First-principles data

We ran r2SCAN on Mn5Pd6In (space group P2/m) and found that its maximum spin moment within an atomic sphere is 4.18 μ_B.